Computed values

compound; space group; theory; remark; result
SrZnCr(PO4)2; No. 2; r²SCAN+U; -; "unit cell volume 310.7 Å³; number of atoms in the cell 26"
CoCu; Pmmn; GGA-PBEsol; -; "conventional cell volume 43.36 Å³; number of formula units Z 2"
SnGeSi2O8; No. 44; SevenNet-l3i5 (machine-learned potential); -; "unit-cell volume 229.0 Å³; number of atoms in the cell 24"
cinnabar-type CdTe; No. 152; r²SCAN; -; volume of the unit cell (6 atoms) 188.6 Å³
HfNbSi2C4; No. 156; optB88-vdW; -; conventional cell volume (8 atoms) 102.7 Å³
La6GeSb2; No. 38; r²SCAN+rVV10; -; unit cell volume (18 atoms) 575.8 Å³
Sc3Pd2; No. 127; PET-MAD-S 1.6 (machine-learned potential); -; "volume of the conventional unit cell 197.1 Å³; number of atoms in the cell 10; volume per atom 19.71 Å³"
C2H8BrN; C2/m; rVV10; -; unit cell volume (48 atoms) 471.8 Å³
Zn2CuAg; Imma; SevenNet-0 (machine-learned potential); -; unit cell volume (16 atoms) 237.6 Å³
RhTe4; No. 14; r²SCAN; -; "unit cell volume 285.3 Å³; number of atoms in the cell 10"
Na2CuTaSe4; No. 23; r²SCAN; -; "cell volume V 497.1 Å³; number of formula units Z 2"
Zn4S3Se; No. 6; PET-OMat-S (machine-learned potential); -; "cell volume V 168.3 Å³; number of formula units Z 1; volume per atom 21.04 Å³"
Ag2In2S3O; No. 6; r²SCAN; -; unit-cell volume (Z = 1) 162.7 Å³
Pd2CuIn; P4/mmm; HSE; -; "cell volume V (4 atoms) 61.69 Å³; volume per atom 15.42 Å³"
gamma-CuBr; No. 216; GGA-PBEsol; -; conventional cell volume (8 atoms) 174.6 Å³
SnGe; No. 8; HSE; -; "cell volume (12 atoms) 344.7 Å³; volume per atom 28.73 Å³"
Ni7Cu2; P-31m; r²SCAN; doubtful; "cell volume V 96.36 Å³; number of formula units Z 1"
BaIrZn2Sn; No. 123; r²SCAN; -; cell volume V (Z = 1) 123.5 Å³
In5GaAs6; No. 115; PET-MAD-S 1.6+D3(BJ) (machine-learned potential); -; "unit-cell volume (12 atoms) 324.5 Å³; volume per atom 27.04 Å³"
Y2LaGaN; No. 123; r²SCAN+SOC; -; cell volume (Z = 1) 114.8 Å³
LiAlS2; P3m1; PET-OMat-S+D3(BJ) (machine-learned potential); -; "conventional cell volume 66.61 Å³; number of formula units Z 1"
Li2Tl2GeTe4; No. 72; HSEsol; -; "unit cell volume 1094 Å³; number of formula units Z 4"
SrCu2Al3; No. 191; AM05; -; "cell volume V (Z = 1) 106.1 Å³; volume per atom 17.69 Å³"
Li4ZrTiO6; No. 5; rigid-ion Morse (force field); -; "volume of the conventional unit cell 227.3 Å³; number of formula units Z 2; volume per atom 9.472 Å³"